Simulation summary

Formula, Space group, Method, Remark, Ratio of bulk to shear moduli (K/G), Longitudinal elastic wave velocity (v_l) [km s⁻¹], Transverse acoustic velocity [km s⁻¹], Average sound velocity [km s⁻¹], Debye temperature (Θ_D) [K], Lower limit of lattice thermal conductivity [W/(m·K)]
Ti-Cr-Co compound Ti2CrCo, "P4/mmm, No. 123", r2SCAN, "metallic, and in good metals electrons carry most of the heat", 1.58, 6.52, 3.81, 4.23, 525, 1.4